Computed values

the potassium vanadium chloride K₂VCl₆ [Immm, No. 71] was studied in r2SCAN+U+rVV10 shifted to the HSE06 gap, where its refractive index at 589 nm (along a) equals 2.09, its refractive index at 589 nm (along b) equals 2.05 and its refractive index at 589 nm (along c) equals 2.00.